CaCu3Si4O12 (Im-3)
functional: PBEsol
magnetic moment: 3.0 μB/formula unit

FeHf2ZrN5 (P63/mmc)
functional: r2SCAN
magnetic moment: 0.00 μB/formula unit

CoPd2HfO6 (C2/m)
functional: r2SCAN+U
magnetic moment: 0.00 μB/formula unit

Mg3GaSb3 (P2/m)
functional: r2SCAN
magnetic moment: 0.00 μB/formula unit

LiN2 (P63/mmc)
functional: r2SCAN+rVV10
magnetic moment: 0.00 μB/formula unit

VPd5Cu4 (P4/mmm)
functional: PBEsol
remark: another spin order may be lower
magnetic moment: 1.39 μB/formula unit

Co7Ni2 (P-31m)
functional: LDA
magnetic moment: 12.23 μB/formula unit

tantalum monohydride (TaH) (Cccm)
functional: r2SCAN
magnetic moment: 0.00 μB/formula unit

AgCuHgSnS4 (I-4)
functional: r2SCAN
magnetic moment: 0.00 μB/formula unit

Pb4Ta6O19 (I23)
functional: r2SCAN
magnetic moment: 0.00 μB/formula unit

K2HgSe2 (I4/mmm)
functional: HSE06
magnetic moment: 0.00 μB/formula unit

vanadium dioxide (VO2) (I4/mmm)
functional: PBEsol
remark: other calculations of this phase find no net moment
magnetic moment: 0.97 μB/formula unit

Cs2LiNiF6 (C2/m)
functional: r2SCAN+U
remark: the magnetic order is undecided
magnetic moment: 1.0 μB/formula unit

MgZn4CuO6 (P3m1)
functional: r2SCAN
remark: another spin order may be lower
magnetic moment: 0.99 μB/formula unit

Ta6W5Bi2 (I4/mmm)
functional: r2SCAN
magnetic moment: 0.00 μB/formula unit

MnTaSe4 (P2/m)
functional: r2SCAN+rVV10
magnetic moment: 3.89 μB/formula unit

Sc2Re (I4/mmm)
functional: r2SCAN
magnetic moment: 0.00 μB/formula unit

LuMn2Sn2 (I4/mmm)
functional: r2SCAN
remark: not the ground state
magnetic moment: 7.77 μB/formula unit

Cr4O7 (P-1)
functional: r2SCAN
magnetic moment: 10.00 μB/formula unit

C15 TaV2 (Fd-3m)
functional: HSE06
magnetic moment: 0.46 μB/formula unit

Na2CuCrF6 (Pnnm)
functional: r2SCAN
remark: another spin order may be lower
magnetic moment: 3.0 μB/formula unit

C6H2O2Cl2 (P21/c)
functional: r2SCAN+D4
magnetic moment: 0.00 μB/formula unit

La4AsP2 (Cmcm)
functional: r2SCAN+rVV10
magnetic moment: 0.00 μB/formula unit

Mg2FeOsO6 (R3)
functional: r2SCAN+U
magnetic moment: 2.0 μB/formula unit

K3Cu2Mn2F12 (P2)
functional: r2SCAN+U
magnetic moment: 7.00 μB/formula unit

Mn5Co4Ni (P4/mmm)
functional: PBEsol
remark: another spin order may be lower
magnetic moment: 20.64 μB/formula unit

Hf2C (P-3m1)
functional: r2SCAN
magnetic moment: 0.00 μB/formula unit

Cu4MnTe3Se (Cm)
functional: HSE06
remark: another spin order may be lower
magnetic moment: 3.44 μB/formula unit

MnVCl4I2 (C2/m)
functional: r2SCAN+rVV10
remark: another spin order may be lower
magnetic moment: 6.0 μB/formula unit

GeIr2Se3 (P21)
functional: r2SCAN+rVV10
magnetic moment: 0.00 μB/formula unit

orthorhombic sodium borohydride
functional: r2SCAN
magnetic moment: 0.00 μB/formula unit

Co4Au5In (P4/mmm)
functional: HSE06
remark: doubtful: it relaxed to a cell whose proportions differ from the given one's by over 8%; another spin order may be lower
magnetic moment: 9.72 μB/formula unit